| Crystal | Symmetry | Case | Functional | Remark | Result |
|---|---|---|---|---|---|
| WPaFe2O8 | I-4m2 | - | r²SCAN+U | - | nearest neighbours (Fe–O) 1.86 Å; nearest neighbours (W–O) 1.97 Å; nearest neighbours (Pa–O) 2.13 Å |
| calcium orthostannate (Ca2SnO4) | Pbam | indium incorporated on the calcium sublattice (InCa), site fraction 1/8 | hybrid DFT (HSE06) | doubtful: it includes the strain energy of another functional's geometry | substitution energy 5.16 eV |
| InZn3CuS5 | P1 | aluminum incorporated on the zinc sublattice (AlZn), Wyckoff position 1a (0.0, 0.2, 0.4) | hybrid DFT (HSE06) | - | transition level above valence band (+1/0) 2.14 eV; transition level below conduction band (+1/0) 0.03 eV |
| WC (10-10)/Cu2ZnSnSe4 (001) interface, coincidence cell 3 | - | - | r²SCAN+rVV10 | - | shortest distance across 2.07 Å; interface dipole 0.0520 eV |
| TiZrHfS6 | Cm | - | PET-OMat-S+D3(BJ) (machine-learned potential) | - | formation energy -1.58 eV/atom |
| ZrTl2Br6 | C2/m | - | LAK | doubtful: it includes the strain energy of another functional's geometry | formation energy -1.59 eV/atom |
| C18H18Bi2Br6S4 | P-1 | - | r²SCAN shifted to the HSE06 gap + spin-orbit coupling | - | calculated onset above band gap 0.04 eV; onset of direct absorption at 10 per μm 2.85 eV; direct absorption at 589 nm 0.00 per μm; efficiency of an ideal solar cell 0.5 μm thick by direct absorption 14.1 % |
| K2Ca2BiP | P4mm | - | r²SCAN+rVV10 | - | electron effective mass 0.26 m_e |
| Pt6RhMn | P4/mmm | - | DFT (r2SCAN) | metallic, and in good metals electrons carry most of the heat | bulk over shear modulus 2.91; longitudinal sound speed 4.40 km/s; transverse sound speed 2.14 km/s; mean sound speed 2.40 km/s; Debye temperature 290 K; minimum lattice thermal conductivity 0.79 W/(m K) |
| Zn4O9As2 | P21/c | - | DFT (r2SCAN) | - | distance to the next valence band 0.00 eV |
| Mo2CaSrO8(100) slab | I-4m2 | terminated by 2 O over SrCaMo2O4, from the bulk band edges | hybrid DFT (HSE06) | - | surface ionization energy 8.82 eV |
| MgLiNaS2 | P3m1 | - | r²SCAN+rVV10 | - | density 2.05 g/cm³; energy above competing phases -6 meV/atom; cohesive energy 3.67 eV/atom |
| hexagonal lanthanum oxide | - | pair made of hydrogen in an interstitial position and hafnium incorporated on the lanthanum sublattice (H_i–Hf_La) | PBE0 | - | binding energy (positive if they attract) (Hf_La(+1) + H_i(+1) → Hf_La–H_i(+2)) 0.42 eV; binding energy (positive if they attract) (Hf_La(+1) + H_i(-1) → Hf_La–H_i(0)) 0.37 eV |
| MoRb2OBr5 | I4mm | - | DFT (LDA) | doubtful: the gap is so narrow that the bands may be inverted | hole mass (harmonic mean over directions) 2.069 m_e |
| ScNi5 | F-43m | - | DFT (r2SCAN) | metallic, and in good metals electrons carry most of the heat | bulk over shear modulus 2.01; longitudinal sound speed 6.15 km/s; transverse sound speed 3.36 km/s; mean sound speed 3.75 km/s; Debye temperature 485 K; minimum lattice thermal conductivity 1.4 W/(m K) |
| Pt6ThY | P4/mmm | - | DFT (r2SCAN) | - | absorption of a small sphere in water (400 to 700 nm) 7.7 μm²/μm³; absorption of a small sphere in water (700 to 1350 nm) 2.3 μm²/μm³ |
| Y2Ba2O5 | C2/m | nitrogen incorporated on the oxygen sublattice (NO), 4i Wyckoff site with reduced coordinates (0.34, 0, 0.62) | r²SCAN with HSE06 band edges | - | transition level above valence band (+2/0) 1.16 eV; transition level below conduction band (+2/0) 3.19 eV; transition level above valence band (0/-1) 1.83 eV; transition level below conduction band (0/-1) 2.52 eV |
| Al6Sr | P4/mmm | in the SrGa6 lattice | hybrid DFT (HSE06) | - | calculated band gap 0.00 eV |
| Rh6CrW | P-6m2 | - | DFT (r2SCAN) | - | nearest neighbours (Cr–Rh) 2.66 Å; nearest neighbours (Rh–Rh) 2.67 Å; nearest neighbours (W–Rh) 2.67 Å |
| bilayer with antimonene on top of WSi2N4 | - | - | r²SCAN+rVV10 with HSE06 band edges | - | electron barrier from the lower sheet into the upper -0.398 eV |
| C19H18N2 | P-1 | - | r²SCAN+rVV10 | - | energy above hull 150 meV/atom; cohesive energy 5.10 eV/atom; density 1.28 g/cm³ |
| Fm-3m Pt(111) on P-62m TaN(10-10), fit 3 | - | - | r²SCAN+rVV10 | - | work of separation 4.34 J/m²; shortest distance across 2.14 Å; contact potential 1.14 eV |
| SnRh8Ge2 | Immm | - | DFT (r2SCAN) | - | mean Bader charge (Rh) -0.23 e; mean Bader charge (Sn) 0.92 e; mean Bader charge (Ge) 0.45 e |
| Ca2MgIn2 | C2/m | - | DFT (r2SCAN) | metallic, and in good metals electrons carry most of the heat | bulk over shear modulus 1.98; longitudinal sound speed 3.97 km/s; transverse sound speed 2.18 km/s; mean sound speed 2.43 km/s; Debye temperature 235 K; minimum lattice thermal conductivity 0.49 W/(m K) |